Calculated properties

With PET-OMat-S (machine-learned potential), we obtain for Sn3GeO8 (space group R-3) a unit cell volume (hexagonal axes, 36 atoms) of 392.1 Å³.
With r2SCAN meta-GGA, we obtain for SnNiGd$_2$O$_6$ (space group P2$_1$/c) a conventional cell volume of 242.6 Å³ and a number of atoms in the cell of 20.
With GFN1-xTB (tight binding), we obtain for SiGe (space group P6$_3$mc) a unit-cell volume of 277.7 Å³ and a number of atoms in the cell of 12.
Calculations on ZnMgSe$_2$ (space group Pmn2$_1$) with HSEsol yield a unit cell volume of 192.4 Å³ and a number of atoms in the cell of 8.
Calculations on Mg4(CN2)N2 (space group Pnma) with r2SCAN meta-GGA yield a conventional cell volume of 400.7 Å³ and a number of formula units Z of 4.
Calculations on IrDySi$_3$ (space group I4mm) with r2SCAN meta-GGA yield a volume of the conventional unit cell (Z = 2) of 169.6 Å³ and a volume per atom of 16.96 Å³.
Calculations on Cu$_2$HfSc$_2$ (space group P$\bar{3}$m1) with r2SCAN meta-GGA yield a unit-cell volume of 96.17 Å³, a number of formula units Z of 1 and a volume per atom of 19.23 Å³.
Calculations on WPb$_2$O$_5$ (space group C2/m) with r2SCAN meta-GGA yield a conventional cell volume of 564.8 Å³ and a number of atoms in the cell of 32.
Calculations on Ni$_3$CoPd$_2$Ir$_2$Si$_4$ (space group Fmm2) with SevenNet-l3i5 (machine-learned potential) yield a unit cell volume (48 atoms) of 608.1 Å³.
Calculations on L21 TiFe$_2$Ge with DFT (PBEsol) yield a unit cell volume (Z = 4) of 186.4 Å³.
Calculations on Ir$_3$RuNb$_4$ (space group Pmmm) with r2SCAN meta-GGA yield a cell volume V (Z = 1) of 126.7 Å³ and a volume per atom of 15.84 Å³.
With r2SCAN+D3(BJ), we obtain for In2Al5GaTe4S4 (space group Cm) a unit cell volume of 863.3 Å³ and a number of atoms in the cell of 32.
With rVV10, we obtain for MnNBr (space group P$\bar{6}$m2) (remark: not the ground state) a volume of the conventional unit cell (Z = 2) of 113.4 Å³.
Calculations on Ge2Te3 (space group P-31m) with r2SCAN+rVV10 yield a volume of the unit cell (10 atoms) of 296.2 Å³.
Calculations on Mo$_2$W$_3$Nb$_2$ (space group C2/m) with DFT-LDA yield a cell volume (14 atoms) of 219.9 Å³ and a volume per atom of 15.71 Å³.
Calculations on In2Al4P3As3 (space group Cm) with DFT (PBEsol) yield a unit cell volume (24 atoms) of 556.7 Å³.
Calculations on Al$_3$NiPt$_2$Zr$_2$Hf (space group Ima2) with SevenNet-l3i5 (machine-learned potential) yield a cell volume V (36 atoms) of 621.9 Å³.
With r2SCAN meta-GGA, we obtain for C14 Tc$_2$Lu a unit cell volume (Z = 4) of 211.4 Å³.
With mBEEF, we obtain for Al$_2$ScGaN$_4$ (space group Cm) a conventional cell volume of 149.7 Å³ and a number of formula units Z of 2.
With HSE06 hybrid DFT, we obtain for Pt$_3$SnGe$_2$ (space group P6/mmm) a cell volume of 112.6 Å³ and a number of formula units Z of 1.
With HSE06 hybrid DFT, we obtain for ZnTlCsSiTe$_4$ (space group C2/c) a volume of the conventional unit cell (64 atoms) of 2483 Å³.
Calculations on AgInTe$_2$ (silver indium telluride) (space group C2/m) with HSE06 hybrid DFT yield a unit cell volume (8 atoms) of 217.9 Å³.
With PET-OMat-S (machine-learned potential), we obtain for ZnAlCu$_2$Mg$_8$ (space group P422) a unit cell volume (Z = 1) of 230.7 Å³.
With r2SCAN meta-GGA, we obtain for CaGaAlSe4 (space group Cmcm) a volume of the conventional unit cell of 738.0 Å³, a number of atoms in the cell of 28 and a volume per atom of 26.36 Å³.
With r2SCAN+rVV10, we obtain for Be$_2$MnP$_2$ (space group Ibam) a conventional cell volume of 305.2 Å³, a number of atoms in the cell of 20 and a volume per atom of 15.26 Å³.
With PET-MAD-S 1.6 (machine-learned potential), we obtain for BiGa$_2$Rh$_4$V$_4$Sb (space group I$\bar{4}$) a cell volume of 418.6 Å³ and a number of formula units Z of 2.
Calculations on Rb2AgAlCl6 (space group Fm-3m) with SevenNet-l3i5 (machine-learned potential) yield a unit-cell volume (Z = 4) of 1071 Å³.
Calculations on Mg$_2$SeTe (space group P4/mmm) with r2SCAN meta-GGA yield a unit cell volume (4 atoms) of 93.84 Å³.
With DFT (PBEsol), we obtain for CdMg$_3$F$_8$ (space group Pm$\bar{3}$m) a unit cell volume of 129.9 Å³, a number of formula units Z of 1 and a volume per atom of 10.82 Å³.
With PET-MAD-S 1.6 (machine-learned potential), we obtain for NiFr$_2$H$_4$ (space group I4/mmm) a unit cell volume (Z = 2) of 355.1 Å³.
Calculations on CeGa2Al2 (space group I4/mmm) with SevenNet-0 (machine-learned potential) yield a unit cell volume of 197.7 Å³ and a number of formula units Z of 2.
Calculations on FeAg$_2$RbF$_8$ (space group P$\bar{1}$) with r2SCAN+U yield a conventional cell volume (Z = 1) of 189.5 Å³ and a volume per atom of 15.79 Å³.